{"compound": "CoPd3", "space_group": "P4/mmm, #123", "system": "(001)-plane biaxial strain: -2%", "method": "CHGNet 0.3.0 (machine-learned potential)", "average volume per atom [A^3/atom]": 14.3}
{"compound": "SrPdZnGe2", "space_group": "I-4m2, #119", "method": "r2SCAN meta-GGA", "second-order elastic constant C11 [GPa]": 138, "second-order elastic constant C12 [GPa]": 33.6, "second-order elastic constant C13 [GPa]": 57.9, "second-order elastic constant C33 [GPa]": 134, "second-order elastic constant C44 [GPa]": 39.6, "second-order elastic constant C66 [GPa]": 28.0}
{"compound": "Mg2Pd3Sn", "space_group": "P-3m1, #164", "method": "r2SCAN meta-GGA", "formation energy per atom [eV atom⁻¹]": -0.69}
{"compound": "Cd3PClI2", "space_group": "Pm, #6", "method": "rSCAN", "remark": "doubtful: it includes the strain energy of another functional's geometry", "formation energy per atom [eV atom⁻¹]": -0.70}
{"compound": "Gd2Re3B6", "space_group": "C2/c, #15", "method": "r2SCAN meta-GGA", "shear modulus G [GPa]": 133, "Young's modulus [GPa]": 335, "Poisson's ratio": 0.26, "ρ_calc [g/cm³]": 11.7, "inverse volume compressibility [GPa]": 230, "universal elastic anisotropy index": 0.14}
{"compound": "NiFe2V4B7N7Br6Cl8", "space_group": "P1", "method": "r2SCAN+rVV10", "average volume per atom [A^3/atom]": 17.4}
{"compound": "SrZn2AsN", "space_group": "Cmcm, #63", "method": "r2SCAN meta-GGA", "electron m* (∥ c) [m_e]": 0.11, "electron mass parallel to the a-axis [m_e]": 0.23, "conduction-band effective mass along b [m_e]": 0.83}
{"compound": "I4/mcm CoSn2(110) on C2/c Y2SiO5(20-1)", "method": "r2SCAN+rVV10 with HSE06 band edges", "remark": "this method failed a lab check: a barrier's change between two metals on one substrate", "electron barrier height [eV]": 2.27, "hole barrier height [eV]": 4.29}